Computed values

At the GGA-PBE level, rock-salt ZrN (Fm-3m) (+1.2% biaxial strain in the (001) plane) shows a basal-plane resistivity scaling figure of merit (ρ<sub>0λ</sub>) of 6.971 10⁻¹⁶ Ω m², a c-axis resistivity–mean free path product of 6.673 10⁻¹⁶ Ω m², a strain energy of 5.843 meV atom⁻¹ and an average of the two in-plane principal stresses (tension taken as positive) of 6.407 GPa.
According to GGA-PBEsol, titanium (P6/mmm) (-1.5% equibiaxial strain in (0001)) has a basal-plane resistivity scaling figure of merit (ρ<sub>0λ</sub>) of 11.49 10⁻¹⁶ Ω m², a c-axis resistivity–mean free path product of 13.53 10⁻¹⁶ Ω m², a strain energy of 6.216 meV atom⁻¹ and an average of the two in-plane principal stresses (tension taken as positive) of -4.145 GPa.